Calculations on La2Pd4GaAs3 in P-4m2 with r2SCAN yield a calculated energy gap of 0.00 eV.